Simulation summary

We ran r²SCAN+U+rVV10 shifted to the HSE06 gap on CsLiMnCl<sub>6</sub> (space group P312, trigonal) and found that its refractive index n (λ → ∞) is 1.88, its optical permittivity ε<sub>opt</sub> is 3.54, its index of refraction at 589 nm is 2.09, its optical birefringence (λ → ∞) is 0.031, its refractive-index anisotropy at 589 nm is 0.079 and its photon energy at which the direct absorption coefficient reaches 1 μm⁻¹ is 2.41 eV. When aragonite-type EuCO<sub>3</sub> is calculated with r²SCAN shifted to the HSE06 gap, the refractive index n (λ → ∞) is 1.80, the optical permittivity ε<sub>opt</sub> is 3.23, the index of refraction at 589 nm is 1.87, the optical birefringence (λ → ∞) is 0.133, the refractive-index anisotropy at 589 nm is 0.122 and the photon energy at which the direct absorption coefficient reaches 1 μm⁻¹ is 2.68 eV. We ran r²SCAN+U shifted to the HSE06 gap on Bi3MnO7 (space group Pm) and found that its refractive index n (λ → ∞) is 2.72, its optical permittivity ε<sub>opt</sub> is 7.38, its index of refraction at 589 nm is 2.79, its optical birefringence (λ → ∞) is 0.081, its refractive-index anisotropy at 589 nm is 0.525 and its photon energy at which the direct absorption coefficient reaches 1 μm⁻¹ is 1.32 eV. We ran r²SCAN+rVV10 shifted to the HSE06 gap on Li<sub>2</sub>YAcTe<sub>4</sub> (space group P2/m, monoclinic) and found that its refractive index n (λ → ∞) is 2.69, its optical permittivity ε<sub>opt</sub> is 7.21, its index of refraction at 589 nm is 3.04, its optical birefringence (λ → ∞) is 0.084, its refractive-index anisotropy at 589 nm is 0.146 and its photon energy at which the direct absorption coefficient reaches 1 μm⁻¹ is 2.57 eV. We ran r²SCAN shifted to the HSE06 gap on AgReO<sub>4</sub> (space group Pmn2<sub>1</sub>, orthorhombic) and found that its refractive index n (λ → ∞) is 2.05, its optical permittivity ε<sub>opt</sub> is 4.20, its index of refraction at 589 nm is 2.12, its optical birefringence (λ → ∞) is 0.065, its refractive-index anisotropy at 589 nm is 0.079 and its V<sub>d</sub> is 20. We ran r²SCAN shifted to the HSE06 gap on Rb<sub>2</sub>GdInO<sub>4</sub> (space group P-3m1, trigonal) and found that its refractive index n (λ → ∞) is 1.89, its optical permittivity ε<sub>opt</sub> is 3.59, its index of refraction at 589 nm is 1.93, its optical birefringence (λ → ∞) is 0.078, its refractive-index anisotropy at 589 nm is 0.084 and its V<sub>d</sub> is 31. When CaNi2O4 (space group I41/amd) is calculated with r²SCAN+U shifted to the HSE06 gap, the refractive index n (λ → ∞) is 2.35, the optical permittivity ε<sub>opt</sub> is 5.51, the index of refraction at 589 nm is 2.61, the optical birefringence (λ → ∞) is 0.298, the refractive-index anisotropy at 589 nm is 0.282 and the photon energy at which the direct absorption coefficient reaches 1 μm⁻¹ is 2.41 eV. When InAl<sub>3</sub>Sb<sub>4</sub> (space group P-43m, cubic) is calculated with r²SCAN+rVV10 shifted to the HSE06 gap, the refractive index n (λ → ∞) is 3.24, the optical permittivity ε<sub>opt</sub> is 10.5, the index of refraction at 589 nm is 3.92, the photon energy at which the direct absorption coefficient reaches 1 μm⁻¹ is 1.89 eV, the calculated absorption onset energy minus bandgap is 0.39 eV and the photon energy at which the direct absorption coefficient reaches 10 μm⁻¹ is 2.53 eV. We ran r²SCAN shifted to the HSE06 gap on Li<sub>3</sub>HSe (space group Pm-3m, cubic) and found that its refractive index n (λ → ∞) is 2.20, its optical permittivity ε<sub>opt</sub> is 4.84, its index of refraction at 589 nm is 2.29, its V<sub>d</sub> is 19, its photon energy at which the direct absorption coefficient reaches 1 μm⁻¹ is 4.99 eV and its calculated absorption onset energy minus bandgap is 0.57 eV. When NiMn(PO<sub>4</sub>)<sub>2</sub> (space group R3, rhombohedral) is calculated with r²SCAN+U shifted to the HSE06 gap, the refractive index n (λ → ∞) is 2.01, the optical permittivity ε<sub>opt</sub> is 4.05, the index of refraction at 589 nm is 2.19, the optical birefringence (λ → ∞) is 0.040, the refractive-index anisotropy at 589 nm is 0.038 and the photon energy at which the direct absorption coefficient reaches 1 μm⁻¹ is 2.30 eV. We ran r²SCAN+rVV10 shifted to the HSE06 gap on NaDyTe<sub>2</sub> (space group R-3m, rhombohedral) and found that its refractive index n (λ → ∞) is 2.60, its optical permittivity ε<sub>opt</sub> is 6.77, its index of refraction at 589 nm is 2.90, its optical birefringence (λ → ∞) is 0.170, its refractive-index anisotropy at 589 nm is 0.296 and its photon energy at which the direct absorption coefficient reaches 1 μm⁻¹ is 2.98 eV. When Ca<sub>3</sub>Ti<sub>5</sub>O<sub>12</sub> (space group C2/c, monoclinic) is calculated with r²SCAN+U shifted to the HSE06 gap, the refractive index n (λ → ∞) is 2.04, the optical permittivity ε<sub>opt</sub> is 4.17, the index of refraction at 589 nm is 2.15, the optical birefringence (λ → ∞) is 0.029, the refractive-index anisotropy at 589 nm is 0.042 and the photon energy at which the direct absorption coefficient reaches 1 μm⁻¹ is 2.41 eV. When Ba2SrBi2 (space group P-3m1) is calculated with r²SCAN+rVV10 shifted to the HSE06 gap, the refractive index n (λ → ∞) is 3.22, the optical permittivity ε<sub>opt</sub> is 10.4, the index of refraction at 589 nm is 3.86, the optical birefringence (λ → ∞) is 0.023, the refractive-index anisotropy at 589 nm is 0.178 and the photon energy at which the direct absorption coefficient reaches 1 μm⁻¹ is 1.05 eV. We ran r²SCAN+rVV10 shifted to the HSE06 gap on SrPb<sub>2</sub>O<sub>2</sub>Br<sub>2</sub> (space group C2/m, monoclinic) and found that its refractive index n (λ → ∞) is 2.08, its optical permittivity ε<sub>opt</sub> is 4.33, its index of refraction at 589 nm is 2.16, its optical birefringence (λ → ∞) is 0.088, its refractive-index anisotropy at 589 nm is 0.092 and its V<sub>d</sub> is 19. We ran r²SCAN+rVV10 shifted to the HSE06 gap on C13H10F3NO2 (space group P-1) and found that its refractive index n (λ → ∞) is 1.92, its optical permittivity ε<sub>opt</sub> is 3.68, its index of refraction at 589 nm is 2.21, its optical birefringence (λ → ∞) is 0.798, its refractive-index anisotropy at 589 nm is 1.412 and its photon energy at which the direct absorption coefficient reaches 1 μm⁻¹ is 2.52 eV. We ran r²SCAN shifted to the HSE06 gap on AgO (space group P2<sub>1</sub>/c, monoclinic) and found that its refractive index n (λ → ∞) is 3.82, its optical permittivity ε<sub>opt</sub> is 14.6, its index of refraction at 589 nm is 3.68, its optical birefringence (λ → ∞) is 1.513, its refractive-index anisotropy at 589 nm is 0.240 and its photon energy at which the direct absorption coefficient reaches 1 μm⁻¹ is 1.09 eV. We ran r²SCAN+rVV10 shifted to the HSE06 gap on ScPu<sub>2</sub>Br<sub>6</sub> (space group C2/m, monoclinic) and found that its refractive index n (λ → ∞) is 3.47, its optical permittivity ε<sub>opt</sub> is 12.0, its optical birefringence (λ → ∞) is 2.054, its refractive-index anisotropy at 589 nm is 1.226 and its photon energy at which the direct absorption coefficient reaches 1 μm⁻¹ is 0.89 eV. When CuFeRhO<sub>4</sub> (space group C222<sub>1</sub>, orthorhombic) is calculated with r²SCAN+U shifted to the HSE06 gap, the refractive index n (λ → ∞) is 2.84, the optical permittivity ε<sub>opt</sub> is 8.06, the index of refraction at 589 nm is 4.05, the optical birefringence (λ → ∞) is 0.110, the refractive-index anisotropy at 589 nm is 0.636 and the photon energy at which the direct absorption coefficient reaches 1 μm⁻¹ is 2.11 eV. We ran r²SCAN+U shifted to the HSE06 gap on Sr<sub>3</sub>Ca<sub>5</sub>Mn<sub>8</sub>O<sub>24</sub> (space group P4/mmm, tetragonal) and found that its refractive index n (λ → ∞) is 2.60, its optical permittivity ε<sub>opt</sub> is 6.74, its index of refraction at 589 nm is 2.96, its optical birefringence (λ → ∞) is 0.012, its refractive-index anisotropy at 589 nm is 0.025 and its photon energy at which the direct absorption coefficient reaches 1 μm⁻¹ is 2.44 eV. When C<sub>15</sub>H<sub>14</sub>Br<sub>2</sub>O<sub>4</sub> (space group P-1, triclinic) is calculated with r²SCAN+rVV10 shifted to the HSE06 gap, the refractive index n (λ → ∞) is 1.82, the optical permittivity ε<sub>opt</sub> is 3.31, the index of refraction at 589 nm is 1.90, the optical birefringence (λ → ∞) is 0.389, the refractive-index anisotropy at 589 nm is 0.521 and the V<sub>d</sub> is 11. We ran r²SCAN+U shifted to the HSE06 gap on Fe2ZrO5 (space group Cmcm) and found that its refractive index n (λ → ∞) is 2.09, its optical permittivity ε<sub>opt</sub> is 4.38, its index of refraction at 589 nm is 2.17, its optical birefringence (λ → ∞) is 0.018, its refractive-index anisotropy at 589 nm is 0.035 and its V<sub>d</sub> is 19. When Ba<sub>2</sub>P<sub>2</sub>TeO<sub>9</sub> (space group P-1, triclinic) is calculated with r²SCAN shifted to the HSE06 gap, the refractive index n (λ → ∞) is 1.76, the optical permittivity ε<sub>opt</sub> is 3.11, the index of refraction at 589 nm is 1.79, the optical birefringence (λ → ∞) is 0.078, the refractive-index anisotropy at 589 nm is 0.088 and the V<sub>d</sub> is 46. When Ba<sub>2</sub>ZrSeS<sub>3</sub> (space group Immm, orthorhombic) is calculated with r²SCAN+rVV10 shifted to the HSE06 gap, the refractive index n (λ → ∞) is 2.58, the optical permittivity ε<sub>opt</sub> is 6.67, the index of refraction at 589 nm is 2.90, the optical birefringence (λ → ∞) is 0.082, the refractive-index anisotropy at 589 nm is 0.140 and the photon energy at which the direct absorption coefficient reaches 1 μm⁻¹ is 1.46 eV. We ran r²SCAN+rVV10 shifted to the HSE06 gap on 2H-GaS and found that its refractive index n (λ → ∞) is 2.48, its optical permittivity ε<sub>opt</sub> is 6.17, its index of refraction at 589 nm is 2.62, its optical birefringence (λ → ∞) is 0.049, its refractive-index anisotropy at 589 nm is 0.024 and its photon energy at which the direct absorption coefficient reaches 1 μm⁻¹ is 2.94 eV. Experiment gives it a refractive index of 2.715 (at 633 nm) and an electronic permittivity of 6.7 (hexagonal, in the basal plane). We ran r²SCAN+rVV10 shifted to the HSE06 gap on C11H11ClNO5Re (space group Pc) and found that its refractive index n (λ → ∞) is 1.83, its optical permittivity ε<sub>opt</sub> is 3.37, its index of refraction at 589 nm is 1.89, its optical birefringence (λ → ∞) is 0.107, its refractive-index anisotropy at 589 nm is 0.124 and its V<sub>d</sub> is 20. When Rb<sub>4</sub>AgAuBi<sub>2</sub> (space group C2/m, monoclinic) is calculated with r²SCAN shifted to the HSE06 gap + SOC, the refractive index n (λ → ∞) is 2.83, the optical permittivity ε<sub>opt</sub> is 7.99, the index of refraction at 589 nm is 3.83, the optical birefringence (λ → ∞) is 0.655, the refractive-index anisotropy at 589 nm is 1.907 and the photon energy at which the direct absorption coefficient reaches 1 μm⁻¹ is 1.63 eV. We ran r²SCAN shifted to the HSE06 gap on BiRuF<sub>6</sub> (space group R-3, rhombohedral) and found that its refractive index n (λ → ∞) is 1.72, its optical permittivity ε<sub>opt</sub> is 2.96, its index of refraction at 589 nm is 1.75, its optical birefringence (λ → ∞) is 0.021, its refractive-index anisotropy at 589 nm is 0.025 and its photon energy at which the direct absorption coefficient reaches 1 μm⁻¹ is 3.11 eV. When Sm<sub>2</sub>Mo<sub>4</sub>O<sub>15</sub> (space group P-1, triclinic) is calculated with r²SCAN shifted to the HSE06 gap, the refractive index n (λ → ∞) is 2.03, the optical permittivity ε<sub>opt</sub> is 4.14, the index of refraction at 589 nm is 2.09, the optical birefringence (λ → ∞) is 0.056, the refractive-index anisotropy at 589 nm is 0.063 and the V<sub>d</sub> is 24. When RbHg<sub>2</sub>InTe<sub>4</sub> (space group I222, orthorhombic) is calculated with r²SCAN+rVV10 shifted to the HSE06 gap, the refractive index n (λ → ∞) is 2.71, the optical permittivity ε<sub>opt</sub> is 7.36, the index of refraction at 589 nm is 3.19, the optical birefringence (λ → ∞) is 0.633, the refractive-index anisotropy at 589 nm is 0.957 and the photon energy at which the direct absorption coefficient reaches 1 μm⁻¹ is 2.16 eV. We ran r²SCAN shifted to the HSE06 gap on Sr2GdTaO6 (space group C2/m) and found that its refractive index n (λ → ∞) is 1.97, its optical permittivity ε<sub>opt</sub> is 3.87, its index of refraction at 589 nm is 2.00, its optical birefringence (λ → ∞) is 0.021, its refractive-index anisotropy at 589 nm is 0.022 and its V<sub>d</sub> is 39. When K<sub>3</sub>PmY<sub>2</sub>S<sub>6</sub> (space group C2/m, monoclinic) is calculated with r²SCAN+rVV10 shifted to the HSE06 gap, the refractive index n (λ → ∞) is 2.15, the optical permittivity ε<sub>opt</sub> is 4.63, the index of refraction at 589 nm is 2.25, the optical birefringence (λ → ∞) is 0.102, the refractive-index anisotropy at 589 nm is 0.128 and the V<sub>d</sub> is 15. We ran r²SCAN+rVV10 shifted to the HSE06 gap on LiCa<sub>2</sub>ScTe<sub>4</sub> (space group P2/m, monoclinic) and found that its refractive index n (λ → ∞) is 2.74, its optical permittivity ε<sub>opt</sub> is 7.49, its index of refraction at 589 nm is 3.17, its optical birefringence (λ → ∞) is 0.126, its refractive-index anisotropy at 589 nm is 0.354 and its photon energy at which the direct absorption coefficient reaches 1 μm⁻¹ is 1.82 eV.